{"compound": "hexagonal MoRu2Co(11-20) surface", "space_group": "P-6m2", "system": "4.0 Å thick film", "method": "PBEsol+DMFT", "electronic specific-heat coefficient γ [mJ/(mol K²)]": 53.64}